Computed values

Compound & Space group & Functional & Result \\
\hline
AuCu$_{4}$Sn & F$\bar{4}$3m & vdW-DF-cx & unit cell volume (24 atoms) 338.5 Å³; volume per atom 14.10 Å³ \\
BaMg$_{3}$Se$_{4}$ & P6$_{3}$/mmc & BEEF-vdW & unit cell volume 392.1 Å³; number of formula units Z 2; volume per atom 24.51 Å³ \\
MgAgAs-type TiPtGe & - & MACE-MPA-0+D3(BJ) (machine-learned potential) & unit cell volume (Z = 4) 209.2 Å³ \\
NaBaNb2O6 & P4/mmm & BEEF-vdW & unit cell volume 134.0 Å³; number of formula units Z 1; volume per atom 13.40 Å³ \\
TiNiPt2 & P4/mmm & r2SCAN & unit cell volume (Z = 1) 55.64 Å³ \\
GeTa$_{4}$C$_{4}$Sn & I$\bar{4}$ & PBEsol & unit cell volume 317.7 Å³; number of formula units Z 2 \\
K$_{3}$NaO & Pm$\bar{3}$m & r2SCAN+rVV10 & unit cell volume 167.9 Å³; number of formula units Z 1 \\
GdPtSn & F$\bar{4}$3m & r2SCAN & unit cell volume 295.6 Å³; number of atoms in the cell 12; volume per atom 24.63 Å³ \\
MgYPt2 & P4/mmm & PET-MAD-S 1.6 (machine-learned potential) & unit cell volume 74.48 Å³; number of formula units Z 1; volume per atom 18.62 Å³ \\
ordered In$_{0.25}$Ga$_{0.5}$Al$_{0.25}$P & Pm & rSCAN & unit cell volume 173.7 Å³; number of atoms in the cell 8; volume per atom 21.71 Å³ \\
Y$_{2}$HfP$_{3}$ & I4/mmm & MACE-MPA-0 (machine-learned potential) & unit cell volume (Z = 2) 251.0 Å³; volume per atom 20.91 Å³ \\
CaAgSn$_{3}$ & I4mm & HSE06 & unit cell volume 275.5 Å³; number of atoms in the cell 10 \\